Computed values

## monoclinic C10H6N2O6Re2 in #11
r2SCAN+rVV10 results
conduction-band effective mass: 7.50 m_e